{"formula": "InAu4Zr", "sg": "Cmmm, #65", "xc": "r2SCAN", "position of the reflectivity dip [nm]": 700, "reflectance at the local minimum of the reflection spectrum [%]": 52}